Simulation summary

HSE06 predicts that ScRhNiGa (space group F-43m) has a cell volume (Z = 4) of 228.5 Å³ and a volume per atom of 14.28 Å³.
r2SCAN predicts that Sr3Ni8B8 (space group P-1) has a cell volume of 256.9 Å³ and a number of atoms in the cell of 19.
PBEsol gives Al5P2As3 (space group I-4m2) a cell volume of 438.0 Å³ and a number of formula units Z of 2.
r2SCAN predicts that Ca3CdRu2Zn6 (space group R3m) has a cell volume (hexagonal axes) of 643.9 Å³ and a number of atoms in the cell of 36.
PBE predicts that CoCuAl2 (space group P4mm) has a cell volume (Z = 1) of 52.21 Å³.
PET-OMat-S (machine-learned potential) gives Fe2PtMn3Ni2 (space group R3m) a cell volume (hexagonal axes) of 286.6 Å³, a number of atoms in the cell of 24 and a volume per atom of 11.94 Å³.
HSE06 predicts that CaSn2O5 (space group C2/c) has a cell volume (Z = 4) of 452.4 Å³ and a volume per atom of 14.14 Å³.
PBEsol predicts that LiMnF4 (space group P21/c) has a cell volume of 131.9 Å³ and a number of formula units Z of 2.
r²SCAN+rVV10 gives K6CdAs2Se (space group R-3m) a cell volume (hexagonal axes, 30 atoms) of 1122 Å³.
r²SCAN+D3(BJ)-ATM gives strontium diboride (space group P6/mmm) a cell volume of 41.50 Å³ and a number of formula units Z of 1.
PBE predicts that B2 WMo (space group Pm-3m) has a cell volume of 31.84 Å³ and a number of formula units Z of 1.
PET-OMat-S (machine-learned potential) predicts that monoclinic lutetium oxyfluoride has a cell volume (Z = 4) of 159.3 Å³ and a volume per atom of 13.27 Å³.
PET-OMat-S (machine-learned potential) predicts that CuNiF4 (space group Cmmm) has a cell volume (Z = 2) of 138.7 Å³ and a volume per atom of 11.56 Å³.
PBEsol predicts that PbZnSSe (space group P3m1) has a cell volume of 107.2 Å³ and a number of atoms in the cell of 4.
r2SCAN gives Ga2AlCrS6 (space group C2/c) a cell volume (40 atoms) of 755.6 Å³.
r2SCAN predicts that Ba2InF8 (space group P-1) has a cell volume (11 atoms) of 174.9 Å³ and a volume per atom of 15.90 Å³.
MACE-MPA-0 (machine-learned potential) predicts that TiBiSc2O6 (space group R32) has a cell volume (hexagonal axes, Z = 3) of 383.2 Å³.
PET-OMat-S (machine-learned potential) predicts that Co3Cu3Sn2 (space group Pmmm) has a cell volume (8 atoms) of 108.3 Å³.
PBEsol predicts that chalcopyrite-type zinc germanium phosphide has a cell volume (Z = 4) of 314.3 Å³ and a volume per atom of 19.65 Å³.
vdW-DF2 predicts that NaAlP2Se3S3 (space group P1) has a cell volume of 248.6 Å³ and a number of atoms in the cell of 10.
OFR2 gives Hf2Si (space group I4/mcm) a cell volume (Z = 4) of 218.4 Å³.
HSE06 gives MnV2O4 (space group Fd-3m) a cell volume (56 atoms) of 616.0 Å³ and a volume per atom of 11.00 Å³.
r²SCAN+rVV10 gives Ba3InO (space group Pm-3m) a cell volume of 164.1 Å³, a number of formula units Z of 1 and a volume per atom of 32.82 Å³.
r²SCAN+U predicts that titanium(III) oxide (space group P-1) has a cell volume (10 atoms) of 108.4 Å³.